Simulation summary

1. Mn2O4H (P2/m, monoclinic): r²SCAN+U unit cell volume 61.95 Å³, number of atoms in the cell 7
2. BiBaK2H (P4/mmm, tetragonal): r²SCAN+rVV10 unit cell volume (5 atoms) 158.6 Å³
3. Rb3AuBr2 (Immm): GGA-PBEsol unit cell volume (12 atoms) 483.8 Å³, volume per atom 40.31 Å³
4. ScBN2 (P3m1, trigonal): MACE-MPA-0 (machine-learned potential) unit cell volume (4 atoms) 39.90 Å³
5. lanthanum fluorosulfide (P-6m2, hexagonal): r²SCAN unit cell volume 59.55 Å³, number of atoms in the cell 3
6. Nb5TiC3 (P31m, trigonal): r²SCAN unit cell volume (9 atoms) 125.3 Å³
7. CdYCaNaF8 (I-4m2, tetragonal): r²SCAN unit cell volume (24 atoms) 315.6 Å³, volume per atom 13.15 Å³
8. Ca3BiClBr2 (P4/mmm): HSE unit cell volume (Z = 1) 230.1 Å³, volume per atom 32.87 Å³